Computed values

According to r²SCAN+U (U by linear response), Cs$_2$InCrCl$_6$ (Fm$\bar{3}$m, no. 225) (element: Cr) has a r2SCAN+U band gap (own U, no V) of 1.19 eV.